[r2SCAN] Re2GaC (#194): unit-cell volume = 99.78 Å³, number of atoms in the cell = 8